Calculations on B4 MgSe with HSE06+BSE yield a RI at 589 nm (incl. excitons) of 2.400. In experiments on MgSe (phase not stated), the refractive index is 2.44 (at 589 nm).
Calculations on Ba2 I2 Mg1 Se2 in I4/mmm, #139 with HSE06+BSE yield a RI at 589 nm (incl. excitons) of 2.454.
With HSE06+BSE, we obtain for K1 Lu1 O2 in P63/mmc, #194 a RI at 589 nm (incl. excitons) of 1.974.
With HSE06+BSE, we obtain for Cd1 O4 Se1 in Pmn21, #31 a RI at 589 nm (incl. excitons) of 1.893.
Calculations on Ca1 O4 Sr3 in Pm-3m, #221 (ε_[001] = +0.5%, uniaxial) with HSE06+BSE yield a RI at 589 nm (incl. excitons) of 2.042.